Calculated properties

| Crystal | Space group | System | Theory | Remark | Result |
|---|---|---|---|---|---|
| triclinic LaCuW2O8 | P-1, #2 | - | r2SCAN | - | mean on site force constant (La) 158 N/m; mean on site force constant (Cu) 109 N/m; mean on site force constant (W) 785 N/m; mean on site force constant (O) 249 N/m |
| monoclinic SrCa2LaSe4 | P2/m, #10 | - | r2SCAN+rVV10 | - | states at the Fermi level per eV per atom of its element (Sr 4d) 0.28; states at the Fermi level per eV per atom of its element (Ca 3d) 0.24; states at the Fermi level per eV per atom of its element (La 5d) 1.01; states at the Fermi level per eV per atom of its element (La 4f) 0.13; states at the Fermi level per eV per atom of its element (Se 4p) 0.037 |
| tetragonal NaCdPSe4 | I-4, #82 | - | r2SCAN+rVV10 | - | electron mass (in the ab plane) 2.0 m_e; electron mass (along c) 1.2 m_e |
| orthorhombic TiMo2In | Cmc21, #36 | - | r2SCAN | - | largest atomic moment 0.81 μB; magnetisation 0.00 T; size of the spin polarisation at Fermi level 0.00 %; lead of parallel spins over the best other order -19 meV per magnetic atom |
| tetragonal Hf2RhCu3 | P4mm, #99 | - | r2SCAN-L | - | formation energy -0.4 eV/atom |
| tetragonal FeCo5Ga4 | P4/mmm, #123 | biaxial ε_∥ = -0.8%, (100) plane | SevenNet-0 (machine-learned potential) | - | volume 12 Å³/atom |
| amorphous Si52Al29Zr10B9 oxynitride with 16% N | - | - | r2SCAN+rVV10 | a learned potential made the glass | electronic dielectric constant 2.91; static dielectric constant 7.32 |
| CaReO4 | Pbcn | - | r2SCAN shifted to the HSE06 gap | - | calculated onset above band gap 0.07 eV; onset of direct absorption at 10 per μm 1.66 eV; direct absorption at 589 nm 41 per μm; efficiency of an ideal solar cell 0.5 μm thick by direct absorption 25.0 % |
| orthorhombic La3BiTe2 | Immm, #71 | - | r2SCAN+rVV10 | - | elastic constant (C44) 15.2 GPa; elastic constant (C55) 67.3 GPa; elastic constant (C66) 15.4 GPa |
| trigonal Cr2WO6 | P-31m, #162 | - | r2SCAN | - | calculated band gap 1.5 eV |
| tetragonal CuGa2S4 | P-42m, #111 | - | r2SCAN | - | plasma frequency 2.04 eV; rms Fermi velocity 2.68 ×10⁵ m/s; resistivity times mean free path 34.5 ×10⁻¹⁶ Ω m²; lowest plasma frequency 0.91 eV; highest plasma frequency 2.42 eV; resistivity times mean free path along best axis 24.9 ×10⁻¹⁶ Ω m² |
| hexagonal BaYbSi4N7 | P63mc, #186 | - | r2SCAN | - | energy above hull 0.0 meV/atom; cohesive energy 5.74 eV/atom; density 5.61 g/cm³; formation energy with spin-orbit coupling -1.420 eV/atom |
| rhombohedral LaNiO3 | R-3c, #167 | neutral vacant oxygen site, oxygen chemical potential at its upper limit | r2SCAN+U | - | unrelaxed formation energy 2.87 eV; change of net moment 2 μB |
| cubic Ca24Sn3TeO32 | Pm-3m, #221 | - | r2SCANh | - | formation energy -2.9 eV/atom |
| hexagonal Zr5AuBi3 | P63/mcm, #193 | - | r2SCAN | - | colour CIELAB (L*) 75; colour CIELAB (a*) 1; colour CIELAB (b*) 4; colour CIELAB (C*) 4 |
| MgAg(110) deposited on MgAu(110) | - | - | r2SCAN+rVV10 | - | work of separation 2.20 J/m²; shortest distance across 2.77 Å; contact potential 0.0123 eV |